r2SCAN meta-GGA run on IrO3 [R-3c] finished: tensile strain at maximum stress = 64 %, theoretical tensile strength along c = 77.2 GPa